First-principles data

Sc3NS2 (P-3m1) by DFT-r2SCAN → plasma frequency 4.52 eV, rms Fermi velocity 5.56 ×10⁵ m/s, resistivity times mean free path 14.4 ×10⁻¹⁶ Ω m², lowest plasma frequency 4.39 eV, highest plasma frequency 4.78 eV, resistivity times mean free path along best axis 12.8 ×10⁻¹⁶ Ω m²
YRu₂BP (Cmcm) by AM05 → density of states within about 0.2 eV of the Fermi level 0.479 states/eV per atom
η-W₃Fe₃N, dilute V dopant by DFT-r2SCAN (remark: it replaces W) → heat of solution at saturation 0.85 eV, change of volume -1.6 Å³ per solute atom, solute moment 0.5 μB
MoRh (Cmmm) by TM → formation energy -0.18 eV per atom
NaCl-type strontium selenide by r²SCAN+rVV10 → calculated band gap 2.60 eV; vs observed: band gap = 3.81 eV (NaCl type, single crystal, 2 K, indirect, X conduction band to Γ valence band)
Ca₃Nd₂Ge₅ (Cmcm) by a learned potential, on a structure that the potential relaxed and DFT didn't → volume by a learned potential, on a structure that it relaxed and DFT didn't 24.38 Å³ per atom, formation energy by a learned potential, on a structure that it relaxed and DFT didn't -0.745 eV per atom, energy above rivals by a learned potential, on a structure that it relaxed and DFT didn't 24 meV per atom
Y₄SnSiS₂ (I4̄m2) by MS-PBEl → formation energy -1.40 eV per atom
Ta₂PtTe₇ (C2/m) by DFT-HSE06 → calculated band gap 0.00 eV